Simulation summary

Formula	Symmetry	Case	Theory	Remark	Result	lab value
Cu2ZnGeTe4	I-4	-	DFT-r2SCAN	-	cell parameter a 6.022 Å; lattice constant c 11.99 Å; ρ_calc 5.921 g/cm3; nearest-neighbor distance averaged over all atoms 2.580 Å	Cu2ZnGeTe4 (stannite, I-42m): density = 6.067 g/cm³ (300 K, X-ray)
Ti4Ir3Cu	Fmmm	-	DFT-r2SCAN	-	shear modulus 65.3 GPa; elastic modulus (E) 178 GPa; Poisson's ratio ν 0.36; ρ_calc 11.7 g/cm3; bulk modulus (K) 216 GPa; universal anisotropic index 1.1	-
LaNiRuB2	I-4m2, No. 119	-	DFT-r2SCAN	-	PDOS(EF) of lanthanum 5d orbitals per eV per atom of La 0.61; PDOS(EF) of lanthanum 4f orbitals per eV per atom of La 0.11; PDOS(EF) of nickel 3d orbitals per eV per atom of Ni 0.18; PDOS(EF) of ruthenium 4d orbitals per eV per atom of Ru 0.49; PDOS(EF) of boron 2p orbitals per eV per atom of B 0.20	-
SnSe	F-43m, No. 216	-	DFT (LDA)	-	relative total energy (I4/mmm phase taken as zero) 306.0 meV per atom	-
Sc5BiSe4	Immm, No. 71	+1% (001) biaxial strain	SevenNet-0 (machine-learned potential)	-	volume per atom 22.3 Å3/atom	-
AgCu8	R-3	(0001) surface, 12.5 Å film	r2SCAN+D4	-	surface energy 1.92 J/m²	-
Ba2Sr4PbFe4O10Cl6	P4/mmm	-	r2SCAN+U	-	calculated bandgap 1.90 eV	-
Pt7In3	C2/m	-	DFT-r2SCAN	-	11 component of the elastic stiffness tensor in Voigt notation 273 GPa; 12 component of the elastic stiffness tensor in Voigt notation 183 GPa; 13 component of the elastic stiffness tensor in Voigt notation 159 GPa; 22 component of the elastic stiffness tensor in Voigt notation 264 GPa; 23 component of the elastic stiffness tensor in Voigt notation 167 GPa; 33 component of the elastic stiffness tensor in Voigt notation 274 GPa	-
Ba2GeSe2S2	P21/m, No. 11	-	r2SCAN+rVV10	-	volume per atom 29.0 Å3/atom	-
Sc3AlO6	R-3	at 300 K	DFT-r2SCAN	-	phonon frequency below which 50% of the heat is carried for a grain size of 100 nm 137 cm^-1; phonon frequency below which 90% of the heat is carried for a grain size of 100 nm 283 cm^-1	-
RaMg2S3	Immm, No. 71	-	DFT-r2SCAN	-	E above hull 9 meV per atom; cohesive energy per atom 4.16 eV atom⁻¹; ρ_calc 4.29 g/cm3; E_form (SOC) -1.868 eV atom⁻¹	-
CuMnHfSe4	Imma, No. 74	(001) face, top layer Mn2Se4, then Cu	DFT-r2SCAN	-	work function 5.59 eV	-
SrCaCu2F8	I-4, No. 82	-	DFT-HSE06	-	calculated lowest direct bandgap 5.22 eV	-
V5Cr4Ir	P4/mmm	-	DFT-r2SCAN	-	unscreened Drude ħω_p 4.13 eV; minimum unscreened plasma energy over polarizations 3.11 eV; lowest plasmon frequency 10.67 eV; solar energy absorption of an opaque layer 41 %; daylight transmittance of a 10 nm film 13 %; width of the energy range where the principal components of Re ε differ in sign 0.00 eV	-
ML tin diselenide/vanadium disulfide	-	-	r2SCAN+rVV10	-	unrelaxed interfacial cleavage energy 0.269 J/m²; interlayer distance 3.29 Å; work function Φ of the contact 5.67 eV; vacuum level change (sheet-covered minus bare surface) -0.165 eV	-
MgY3C	Pm-3m	+2% uniaxial strain along [110]	DFT-PBEsol	-	lowest ω_opt(Γ) (< 0 if imaginary) 93.40 cm^-1	-
KRbPdH2	Cmcm, No. 63	-	DFT (LDA)	-	average electron effective mass 0.31 m0	-
RbTiF4	P4/mbm	-	r2SCAN+U	-	m*_DOS (electrons) 27 m0; conduction band effective density of states Nc at 300 K 3.6e+21 cm^-3; ΔE to next CB (same spin) 0.00 eV; valence-band hole effective mass 23 m0; hole DOS effective mass 31 m0; effective density of states in the valence band at 300 K 4.4e+21 cm^-3	-
K3La2PrO6	C2/m	-	DFT-HSE06	4f levels left out	calculated bandgap 5.18 eV	-
PdO2F	C2221, No. 20	-	RPA@r2SCAN	-	formation enthalpy -0.39 eV atom⁻¹	-
MnIr3	Pmmm, No. 47	-	DFT-r2SCAN	-	worst-axis ρ0λ 18.5 ×10⁻¹⁶ Ω m²	-
ScTiMn4	F-43m, No. 216	-	PET-OMat-S (machine-learned potential)	-	volume per atom 13.2 Å3/atom	-
MgHg2	P6222, No. 180	-	DFT-r2SCAN	-	formation enthalpy -0.13 eV atom⁻¹	MgHg2 (I4/mmm): formation enthalpy = -60.5 kJ/mol, or -0.209 eV/atom (298 K, Knudsen effusion mass spectrometry)
LuCuZn2Te3Se	R3m	-	r2SCAN+rVV10	-	bulk elastic modulus 59 GPa	-
TaPd2	Immm	(110) surface	DFT-r2SCAN	-	surface energy 2.04 J/m²	-
Sr4CaFe2O6S2	P-4m2, No. 115	-	DFT-r2SCAN	-	Neel temperature 409 K; TMF 966 K; Curie-Weiss temperature θCW -1040 K; magnon bandwidth 102 meV; spin-wave velocity along the fastest direction 42 km/s	-
SrYNi2P2	P63/mmc, No. 194	-	DFT-r2SCAN	-	unscreened Drude ħω_p 3.66 eV; minimum unscreened plasma energy over polarizations 0.62 eV; lowest plasmon frequency 15.42 eV; solar energy absorption of an opaque layer 50 %; daylight transmittance of a 10 nm film 43 %; width of the energy range where the principal components of Re ε differ in sign 0.15 eV	-
K2InNpCl6	C2/m, No. 12	-	r2SCAN+rVV10	-	magnitude of the Np spin magnetic moment with spin-orbit coupling 3.55 μ_B; total spin moment (SOC included) 3.88 μB per formula unit	-
pseudocubic Si3P4	P-43m, No. 215	C dopant on a P site (C_P)	r2SCAN with HSE06 band edges	-	full width at half maximum of the emission band at 300 K for hole capture at charge -1 0.25 eV	-
Pd2PtZn4	Cmmm, No. 65	-	DFT-r2SCAN	-	44 component of the elastic stiffness tensor in Voigt notation 18.7 GPa; 55 component of the elastic stiffness tensor in Voigt notation 55.0 GPa; 66 component of the elastic stiffness tensor in Voigt notation 75.6 GPa	-
ZnO	-	-	DFT-r2SCAN	-	lowest ω_opt(Γ) (< 0 if imaginary) 92.09 cm^-1; directionally averaged lattice thermal conductivity κL at 300 K 48.44 W/(m K); κ_lat ⊥ c at 300 K 45.92 W/(m K); κL along the c axis at 300 K 53.46 W/(m K); average lattice thermal conductivity of the isotopically pure crystal at 300 K 53.71 W/(m K)	thermal conductivity = 60 W/(m K) (ceramic, 298 K, 0.5% porosity), thermal conductivity = 60 W/(m K) (wurtzite, in the basal plane), thermal conductivity = 54 W/(m K) (single crystal, along c, 300 K)
TaW2N3	Cm	-	PET-MAD-S 1.6 (machine-learned potential)	-	lowest ω_opt(Γ) (< 0 if imaginary) 126.0 cm^-1	-